| Compound | Symmetry | Theory | Remark | Result | experiment |
|---|---|---|---|---|---|
| MnRe₈Ce₈Ca₇H₄₈ | F4̄3m, no. 216 | r2SCAN | - | maximum local magnetic moment 4.45 Bohr magnetons; magnetization 0.01 T; energy gain of the FM state over the most stable alternative spin configuration -1 meV per magnetic atom | - |
| Mn2TiO6 | P42/mnm | r2SCAN+U | - | maximum local magnetic moment 2.53 Bohr magnetons; magnetization 0.00 T; energy gain of the FM state over the most stable alternative spin configuration -14 meV per magnetic atom | - |
| Pd₆Ni₃Sb | P4/nmm, no. 129 | r2SCAN | the magnetic order is undecided | maximum local magnetic moment 1.05 Bohr magnetons; magnetization 0.00 T; Fermi-level spin polarization magnitude 0.00 %; energy gain of the FM state over the most stable alternative spin configuration -3.2 meV per magnetic atom | - |
| roemerite (Fe₃(SO₄)₄·14H₂O) | - | r2SCAN+rVV10 | the magnetic order is undecided | maximum local magnetic moment 3.86 Bohr magnetons; magnetization 0.28 T; Fermi-level spin polarization magnitude 100 %; energy gain of the FM state over the most stable alternative spin configuration 0.0 meV per magnetic atom | - |
| V₂NiO₄ | Imma, no. 74 | r2SCAN | - | maximum local magnetic moment 1.57 Bohr magnetons; magnetization 0.00 T; energy gain of the FM state over the most stable alternative spin configuration -45.7 meV per magnetic atom | - |
| GaNiCoFe | F4̄3m, no. 216 | r2SCAN | - | maximum local magnetic moment 3.14 Bohr magnetons; magnetization 1.34 T; Fermi-level spin polarization magnitude 37 %; energy gain of the FM state over the most stable alternative spin configuration 94.8 meV per magnetic atom | - |
| Mo₃IrTe₅ | C2/m, no. 12 | r2SCAN+rVV10 | the magnetic order is undecided | maximum local magnetic moment 0.29 Bohr magnetons; magnetization 0.01 T; Fermi-level spin polarization magnitude 7 %; energy gain of the FM state over the most stable alternative spin configuration 0.0 meV per magnetic atom | - |
| cobaltous bromide | P3̄m1, no. 164 | r2SCAN+rVV10 | - | maximum local magnetic moment 2.58 Bohr magnetons; magnetization 0.00 T; energy gain of the FM state over the most stable alternative spin configuration -5 meV per magnetic atom | ordered moment = 2.8 μB (hexagonal, for Co, neutron diffraction) |